1. ReTiSSe₃ (space group No. 156): r2SCAN+D3(BJ) unit cell volume 121.6 Å³, number of atoms in the cell 6
2. NbCo (space group P21/m): r²SCAN volume of the conventional unit cell 56.71 Å³, number of atoms in the cell 4
3. Pb2Ta2O7 (space group C2/m): r²SCAN cell volume V 401.1 Å³, number of formula units Z 2, volume per atom 18.23 Å³
4. Ni₂Mg₂H₃ (space group No. 166): r²SCAN unit-cell volume (hexagonal axes) 189.2 Å³, number of formula units Z 3, volume per atom 9.010 Å³